Computed values

Within B1WC, silicon at the arsenic position (site 3 of 3) in As3S6Sc (P21/m) (substitution level 1/12) is found to have a theoretical energy of the lowest unoccupied state relative to the highest occupied state of 0.698 eV, a net μ_spin per cell of 1 Bohr magnetons and a largest local magnetic moment (spin contribution) of 0.187 Bohr magnetons.

CNSb2Ti4 (P-3m1) was studied in DFT (r2SCAN), where its spectral width of the hyperbolic regime equals 0.00 eV and its ⟨ε_2^inter⟩ (800–2500 nm) equals 36.